Within r2SCAN, a neutral Ga vacancy in Sr3Pt2Ga (Cmcm) is found to have a change of the net moment by a vacancy of 0.00 μB. the cesium cobalt chloride Cs3CoCl5 (I4/mcm) was studied in r2SCAN+U+rVV10, where its magnetisation equals 0.12 T.